Simulation summary

According to r²SCAN, LaMo2Ge2C (P4/mmm) has a formation energy of -0.48 eV per atom.